DFT results

K2PtC2 [No. 164] | G0W0@HSE06 | least direct gap by G0W0 from HSE06 2.59 eV | excess of the least direct gap over the band gap by G0W0 from HSE06 0.08 eV
TlAg5Se3 [No. 125], start: HSE06 | G0W0@HSE06 | least direct gap by G0W0 from HSE06 0.69 eV | excess of the least direct gap over the band gap by G0W0 from HSE06 0.24 eV